Computed values

According to DFT-PBEsol, BaAl$_2$ (#227) has a unit cell volume of 591.0 Å³ and a number of formula units Z of 8.